According to r2SCAN, TaFe4Ag (F-43m) has an interband ε2 at 3 eV of 16 and an interband ε2 at 5 eV of 9.1.

According to r2SCAN, Sc3PtAl3Ge2 (P-62m) has an interband ε2 at 3 eV of 14 and an interband ε2 at 5 eV of 9.6.

According to r2SCAN, Sc3Zr5 (Cmmm) has an interband ε2 at 0.5 eV of 84, an interband ε2 at 0.75 eV of 60, an interband ε2 at 1 eV of 43, an interband ε2 at 1.25 eV of 31, an interband ε2 at 1.5 eV of 24 and an interband ε2 at 2 eV of 15.

According to r2SCAN, Hf4C2PS (P-6m2) has an interband ε2 at 0.5 eV of 8.9, an interband ε2 at 0.75 eV of 14, an interband ε2 at 1 eV of 19, an interband ε2 at 1.25 eV of 22, an interband ε2 at 1.5 eV of 21 and an interband ε2 at 2 eV of 14.

At the r2SCAN level, Pd7ZnSb2As2 (I4/mmm) shows an interband ε2 at 3 eV of 9.5 and an interband ε2 at 5 eV of 4.5.

According to r2SCAN, Pd2SnSi (P21/m) has an interband ε2 at 0.5 eV of 42, an interband ε2 at 0.75 eV of 35, an interband ε2 at 1 eV of 29, an interband ε2 at 1.25 eV of 25, an interband ε2 at 1.5 eV of 22 and an interband ε2 at 2 eV of 19.

At the r2SCAN level, CaPtAg (Imma) shows an interband ε2 at 0.5 eV of 24, an interband ε2 at 0.75 eV of 48, an interband ε2 at 1 eV of 53, an interband ε2 at 1.25 eV of 26, an interband ε2 at 1.5 eV of 21 and an interband ε2 at 2 eV of 12.

At the r2SCAN level, La6Sn2CO (Fm-3m) shows an interband ε2 at 3 eV of 12 and an interband ε2 at 5 eV of 8.7.

According to r2SCAN, PtAg8Au2 (Immm) has an interband ε2 at 3 eV of 5.4 and an interband ε2 at 5 eV of 3.9.

At the r2SCAN level, Ti2Cu2GeSiAs2 (P-4m2) shows an interband ε2 at 3 eV of 18 and an interband ε2 at 5 eV of 12.

According to r2SCAN, Y4RhPd3 (Pmm2) has an interband ε2 at 3 eV of 11 and an interband ε2 at 5 eV of 6.5.

According to r2SCAN, ScAu3Zn2 (P-3m1) has an interband ε2 at 0.5 eV of 138, an interband ε2 at 0.75 eV of 72, an interband ε2 at 1 eV of 48, an interband ε2 at 1.25 eV of 27, an interband ε2 at 1.5 eV of 18 and an interband ε2 at 2 eV of 12.

At the r2SCAN level, Ca2Pd2Si (Fdd2) shows an interband ε2 at 3 eV of 6.8 and an interband ε2 at 5 eV of 5.7.

According to r2SCAN, Ba2ZnIn3Sn4 (P-4m2) has an interband ε2 at 3 eV of 16 and an interband ε2 at 5 eV of 4.7.

According to r2SCAN, LaNi2Ga3 (Cmcm) has an interband ε2 at 0.5 eV of 62, an interband ε2 at 0.75 eV of 35, an interband ε2 at 1 eV of 30, an interband ε2 at 1.25 eV of 29, an interband ε2 at 1.5 eV of 22 and an interband ε2 at 2 eV of 20.

According to r2SCAN, La6CN2F3 (C2/m) has an interband ε2 at 0.5 eV of 44, an interband ε2 at 0.75 eV of 31, an interband ε2 at 1 eV of 23, an interband ε2 at 1.25 eV of 13, an interband ε2 at 1.5 eV of 6.3 and an interband ε2 at 2 eV of 3.8.

At the r2SCAN level, TaRh2Zn (I4/mmm) shows an interband ε2 at 3 eV of 21 and an interband ε2 at 5 eV of 12.

At the r2SCAN level, MgRh3In2 (P-3m1) shows an interband ε2 at 3 eV of 9.7 and an interband ε2 at 5 eV of 10.

According to r2SCAN, HgPtO2 (R-3m) has an interband ε2 at 3 eV of 6.9 and an interband ε2 at 5 eV of 6.2.

At the r2SCAN level, MgFe2 (P63/mmc) shows an interband ε2 at 0.5 eV of 88, an interband ε2 at 0.75 eV of 37, an interband ε2 at 1 eV of 27, an interband ε2 at 1.25 eV of 21, an interband ε2 at 1.5 eV of 21 and an interband ε2 at 2 eV of 16.

According to r2SCAN, Ag9In2Sn (P4/mmm) has an interband ε2 at 0.5 eV of 64, an interband ε2 at 0.75 eV of 34, an interband ε2 at 1 eV of 35, an interband ε2 at 1.25 eV of 24, an interband ε2 at 1.5 eV of 14 and an interband ε2 at 2 eV of 5.2.

According to r2SCAN, WFe3Al2 (P4/mmm) has an interband ε2 at 3 eV of 13 and an interband ε2 at 5 eV of 11.

At the r2SCAN level, Ag6Au3In2 (C2/m) shows an interband ε2 at 0.5 eV of 113, an interband ε2 at 0.75 eV of 51, an interband ε2 at 1 eV of 21, an interband ε2 at 1.25 eV of 12, an interband ε2 at 1.5 eV of 8.9 and an interband ε2 at 2 eV of 5.9.

At the r2SCAN level, Nb5P4 (I4/m) shows an interband ε2 at 3 eV of 16 and an interband ε2 at 5 eV of 11.

At the r2SCAN level, 2H-La2Ni7 shows an interband ε2 at 0.5 eV of 76, an interband ε2 at 0.75 eV of 57, an interband ε2 at 1 eV of 50, an interband ε2 at 1.25 eV of 41, an interband ε2 at 1.5 eV of 33 and an interband ε2 at 2 eV of 26.

At the r2SCAN level, TiGa6 (P63/mmc) shows an interband ε2 at 3 eV of 21 and an interband ε2 at 5 eV of 9.6.

At the r2SCAN level, Cu5Ga3 (Cmmm) shows an interband ε2 at 3 eV of 8.6 and an interband ε2 at 5 eV of 8.6.

At the r2SCAN level, Zr5Nb (Cmmm) shows an interband ε2 at 0.5 eV of 100, an interband ε2 at 0.75 eV of 64, an interband ε2 at 1 eV of 43, an interband ε2 at 1.25 eV of 29, an interband ε2 at 1.5 eV of 21 and an interband ε2 at 2 eV of 16.

At the r2SCAN level, Ca6Cu2Si7 (C2/m) shows an interband ε2 at 3 eV of 13 and an interband ε2 at 5 eV of 7.0.

At the r2SCAN level, Y3Pt2ZnIn3 (P-62m) shows an interband ε2 at 0.5 eV of 28, an interband ε2 at 0.75 eV of 26, an interband ε2 at 1 eV of 42, an interband ε2 at 1.25 eV of 38, an interband ε2 at 1.5 eV of 29 and an interband ε2 at 2 eV of 20.

According to r2SCAN, LaRhGa (P4/nmm) has an interband ε2 at 3 eV of 11 and an interband ε2 at 5 eV of 6.7.

At the r2SCAN level, Ba2PdCuSn4 (Amm2) shows an interband ε2 at 0.5 eV of 57, an interband ε2 at 0.75 eV of 30, an interband ε2 at 1 eV of 21, an interband ε2 at 1.25 eV of 16, an interband ε2 at 1.5 eV of 14 and an interband ε2 at 2 eV of 13.